DFT results

We ran PET-OMAD-S (machine-learned potential) on Na3LiWO5 in P-1 and found that its cell volume is 231.1 Å³ and its number of formula units Z is 2.

We ran r2SCAN on Sr2CaWN4 in Pmn21 and found that its cell volume is 296.6 Å³ and its number of atoms in the cell is 16.

When Ir3Rh3Ti2 intermetallic in Pmmm, #47 is calculated with HSE06, the cell volume is 111.3 Å³ and the number of formula units Z is 1.

When cadmium chromium selenide (CdCr4Se8) in F-43m, #216 is calculated with r2SCAN, the cell volume is 1166 Å³, the number of atoms in the cell is 52 and the volume per atom is 22.43 Å³.

We ran PBEsol on ordered Hf0.8Zr0.2Co in P4/mmm, #123 and found that its cell volume (10 atoms) is 151.3 Å³.

We ran r2SCAN+rVV10 on tin tantalum sulfide (Sn2TaS2) in P6_3/mmc, #194 and found that its cell volume is 225.2 Å³, its number of atoms in the cell is 10 and its volume per atom is 22.52 Å³.

When O6Si2Zr in C222, #21 is calculated with PET-OMat-S (machine-learned potential), the cell volume is 313.7 Å³ and the number of formula units Z is 2.

We ran SevenNet-0 (machine-learned potential) on strontium calcium selenide (SrCaSe4) in P2/c, #13 and found that its cell volume is 348.6 Å³, its number of formula units Z is 2 and its volume per atom is 29.05 Å³.

When PdNiInSn intermetallic in P4mm, #99 is calculated with r2SCAN, the cell volume is 70.77 Å³, the number of atoms in the cell is 4 and the volume per atom is 17.69 Å³.

We ran r2SCAN on scandium gallium nitride (ScGa2N3) in P3m1, #156 and found that its cell volume (78 atoms) is 890.0 Å³.

When YAgGa intermetallic in C2/m, #12 is calculated with PET-OMAD-S (machine-learned potential), the cell volume (Z = 4) is 244.2 Å³.

We ran PET-OMAD-S (machine-learned potential) on Cu2HgPbS3Se in Cc, #9 and found that its cell volume is 714.2 Å³ and its number of formula units Z is 4.

We ran r2SCAN+D3(BJ) on AlBrHgS in P3m1, #156 and found that its cell volume is 108.0 Å³, its number of atoms in the cell is 4 and its volume per atom is 27.00 Å³.

When Be7CdS5Se3 in P3m1, #156 is calculated with SevenNet-0 (machine-learned potential), the cell volume (Z = 1) is 268.0 Å³.

When magnesium titanium oxide (Mg2TiO4) in C2/m, #12 is calculated with TM, the cell volume is 163.2 Å³ and the number of formula units Z is 2.

When In2SeS in R3m is calculated with PET-OMAD-S+D3(BJ) (machine-learned potential), the cell volume (hexagonal axes) is 310.0 Å³ and the number of formula units Z is 3.

When molybdenum phosphide (Mo3P2) in P4/mbm, #127 is calculated with PBEsol, the cell volume (Z = 2) is 138.1 Å³.

We ran PET-OMat-S (machine-learned potential) on Al2AsSb in R3m, #160 and found that its cell volume (hexagonal axes) is 321.7 Å³ and its number of formula units Z is 3.

We ran PBE on AsPS4 in I-4, #82 and found that its cell volume (Z = 2) is 316.9 Å³.

When Ir2InSn in P4/mmm is calculated with r2SCAN, the cell volume is 67.66 Å³, the number of atoms in the cell is 4 and the volume per atom is 16.92 Å³.

We ran optB86b-vdW on aluminum bromide (AlBr3) in P2_1/c, #14 and found that its cell volume (Z = 4) is 514.7 Å³.

We ran vdW-DF3-opt1 on Cd5S4SnTe2 in P3m1, #156 and found that its cell volume is 349.6 Å³ and its number of atoms in the cell is 12.

When lithium tin oxide (Li8SnO6) in R-3, #148 is calculated with PBE, the cell volume (hexagonal axes, Z = 3) is 405.6 Å³.

When barium cobalt copper nitride (Ba2CoCuN) in P4/mmm, #123 is calculated with HSE06, the cell volume is 114.2 Å³, the number of atoms in the cell is 5 and the volume per atom is 22.84 Å³.